Calculated properties

r2SCAN run on CuPtPdMg3Y3 in P-6, hexagonal finished: energy above the hull (EAH) = 0.0 meV/atom, E_coh = 4.10 eV per atom, DOS at EF = 0.77 per eV per atom, γ_bare = 16.29 mJ/(mol K²), density ρ = 6.09 g/cm3, formation enthalpy with spin-orbit coupling = -0.637 eV per atom
PBEsol+DMFT run on TiZrSi(001) surface in I4/mmm, tetragonal, 7.3 Å film finished: Sommerfeld coefficient γ = 9.309 mJ/(mol K²)
r2SCAN run on CuPt5Pd4 in P4/mmm, tetragonal finished: energy above the hull (EAH) = 21 meV/atom, E_coh = 4.93 eV per atom, DOS at EF = 1.46 per eV per atom, γ_bare = 34.3 mJ/(mol K²), density ρ = 16.49 g/cm3, formation enthalpy with spin-orbit coupling = -0.060 eV per atom
r2SCAN+rVV10 run on Rb2PoSe4 in C2/m, monoclinic finished: phonon entropy at 50 K = 68.6 J/(mol K), phonon entropy at 100 K = 154.0 J/(mol K), phonon entropy at 200 K = 262.5 J/(mol K), phonon entropy at 298 K = 329.7 J/(mol K), phonon entropy at 600 K = 450.1 J/(mol K), phonon entropy at 1000 K = 538.3 J/(mol K)